First-principles data

cubic BMg₃Pb [Pm3̄m] / PBEsol / lowest optical phonon frequency at Γ (imaginary shown as negative): 91.66 cm-1 / average linear thermal expansion coefficient at 300 K: 16.42 10⁻⁶/K / average Grüneisen parameter at 300 K: 1.421 / C_P(T = 300 K): 115.00 J/(mol K) / entropy at 298.15 K: 167.25 J/(mol K)